Calculated properties

1. silver bismuth sulfide (R$\bar{3}$m): r2SCAN static dielectric constant ε$_{0}$ 88
2. NH$_{4}$Fe(HCO$_{2}$)Cl$_{2}$ (C2/c): r2SCAN+U+rVV10 and HSE06 (remark: has imaginary modes) static dielectric constant ε$_{0}$ 6